Simulation summary

| Compound | Functional | Remark | Result |
|---|---|---|---|
| CuPd(110) deposited on MgF₂(101) | r2SCAN+rVV10 | this method failed a lab check: a work of adhesion's change between two substrates | ideal work of separation 0.56 J m⁻²; metal–substrate work of adhesion Wa (not exceeding 2σ_metal) 0.56 J m⁻²; θc 136 degrees |
| cubic TiN(100) on a cubic CsAu(100) substrate | r2SCAN+rVV10 | this method failed a lab check: work of separation | ideal work of separation 0.537 J m⁻² |